Simulation summary

Compound; Symmetry; Case; Functional; Result
CsHo(SeO₄)₂; P3̄; -; r2SCAN; volume per atom 19.1 A^3/atom
Rh₂Si; Pnma; -; r2SCAN; volume per atom 13.1 A^3/atom
CoSn-type RhPb; -; (101̄0) face, half a plane of RhPb termination above Pb; r2SCAN; specific surface energy 1.02 J m-2
MnPt2O6; P-31m; -; HSE06; largest local magnetic moment (spin contribution) 2.772 μB
M-type gadolinium tantalate; -; -; r2SCAN; "average on-site force constant of Gd 214 N/m; average on-site force constant of Ta 616 N/m; average on-site force constant of O 227 N/m"
Rb₆CaI₈; R3̄; -; r2SCAN+rVV10; "E_hull 24 meV/atom; cohesive energy per atom 2.98 eV per atom; calculated density 3.79 g/cc; E_form (SOC) -1.713 eV per atom"
C₁₆H₂₄Mn₂N₂O₁₀; P1̄; -; HSE06; computed band gap 4.45 eV
LaRhGe₃; I4mm; -; r2SCAN; worst-axis ρ0λ 21.5 ×10⁻¹⁶ Ω m²